formula & symmetry & system & functional & change in volume [%] \\
\hline
rhombohedral Fe$_{3}$NiSi$_{4}$ & R3 & under 5 GPa pressure & GGA-PBEsol & -2.052 \\